Computed values

Calculations on Nb3MnSb2 (space group P21/m, No. 11) with DFT (r2SCAN) yield a unit cell volume (Z = 2) of 235.2 Å³ and a volume per atom of 19.60 Å³.
With DFT (PBEsol), we obtain for Ag3TeS3F (space group R3m) a unit cell volume (hexagonal axes, Z = 3) of 547.5 Å³.
Calculations on Cs2PoBr2Cl4 (space group I4/mmm, No. 139) with r2SCAN+rVV10 yield a unit cell volume of 602.1 Å³ and a number of atoms in the cell of 18.
Calculations on ordered Ga0.375Al0.625Sb (space group R3m, No. 160) with PET-OMAD-S (machine-learned potential) yield a unit cell volume (hexagonal axes, 48 atoms) of 1387 Å³.
Calculations on CuAu (space group Pm-3m, No. 221) with DFT (PBEsol) yield a unit cell volume of 28.77 Å³ and a number of atoms in the cell of 2.
Calculations on Cu3FeIn2Te6 (space group P-4m2, No. 115) with r2SCAN+rVV10 yield a unit cell volume (12 atoms) of 342.1 Å³.
Calculations on hexagonal diamond silicon with SCC-DFTB (tight binding) yield a unit cell volume (4 atoms) of 81.47 Å³.
With DFT (PBEsol), we obtain for ordered GeSe0.25Te0.75 (space group P4/mmm, No. 123) a unit cell volume (8 atoms) of 197.0 Å³.
Calculations on RhPt2Al2 (space group Cmmm) with DFT (r2SCAN) yield a unit cell volume (Z = 2) of 144.5 Å³ and a volume per atom of 14.45 Å³.
With DFT (r2SCAN), we obtain for BaSn2WO6 (space group R-3, No. 148) a unit cell volume (hexagonal axes, 30 atoms) of 490.5 Å³.
With DFT (r2SCAN), we obtain for Ba3P4 (space group Fdd2, No. 43) a unit cell volume of 1702 Å³ and a number of atoms in the cell of 56.
With AM05, we obtain for rock-salt indium monotelluride a unit cell volume of 238.0 Å³ and a number of formula units Z of 4.
Calculations on Ba2Ni3 (space group P-3m1, No. 164) with DFT (PBEsol) yield a unit cell volume (5 atoms) of 133.4 Å³.
With PET-OMAD-S (machine-learned potential), we obtain for strontium hafnate (SrHfO3) (space group R-3, No. 148) a unit cell volume (hexagonal axes, Z = 6) of 434.4 Å³.
With DFT (r2SCAN), we obtain for hafnium phosphide (HfP) (space group R3m, No. 160) a unit cell volume (hexagonal axes, Z = 6) of 215.9 Å³.
With DFT (r2SCAN), we obtain for Sc7Zr10Ru3 (space group P1, No. 1) a unit cell volume of 427.0 Å³ and a number of atoms in the cell of 20.
Calculations on Sc6Bi3SbTe2 (space group C2, No. 5) with DFT (r2SCAN) yield a unit cell volume of 633.5 Å³ and a number of formula units Z of 2.
Calculations on C15b PrMgNi4 with DFT (r2SCAN) yield a unit cell volume (24 atoms) of 349.7 Å³.
Calculations on AlGa7P7Sb (space group Cm, No. 8) with PBE+D3(BJ) yield a unit cell volume of 688.7 Å³ and a number of formula units Z of 2.
With MACE-MPA-0 (machine-learned potential), we obtain for magnesium tin nitride (MgSnN2) (space group P3m1, No. 156) a unit cell volume of 58.01 Å³, a number of atoms in the cell of 4 and a volume per atom of 14.50 Å³.
With r2SCAN+U, we obtain for lithium chromium oxide (LiCrO2) (space group Fd-3m, No. 227) a unit cell volume (Z = 16) of 556.8 Å³.
With BEEF-vdW, we obtain for ScTaAl4 (space group F-43m, No. 216) a unit cell volume (24 atoms) of 401.1 Å³.
Calculations on cubic perovskite SrFeO3 (space group Pm-3m) with DFT (PBE) yield a unit cell volume of 57.56 Å³, a number of atoms in the cell of 5 and a volume per atom of 11.51 Å³.
Calculations on thorium dodecaboride (ThB12) (space group Fm-3m, No. 225) with r2SCAN+rVV10 yield a unit cell volume (Z = 4) of 437.8 Å³.